Computed values

We ran DFT-r2SCAN on Y2AuGa7 (space group P4mm) and found that its plasma frequency is 3.12 eV, its rms Fermi velocity is 6.01 ×10⁵ m/s, its resistivity times mean free path is 33.5 ×10⁻¹⁶ Ω m², its lowest plasma frequency is 1.70 eV, its highest plasma frequency is 3.63 eV and its resistivity times mean free path along best axis is 25.7 ×10⁻¹⁶ Ω m².